DFT results

| Compound | Symmetry | Method | Net moment per formula unit [μB] |
|---|---|---|---|
| ZnKAs | P63/mmc | HSE06 hybrid DFT | 0.00 |
| Ru2NaK3O8 | P-3m1 | r2SCAN meta-GGA | 0.00 |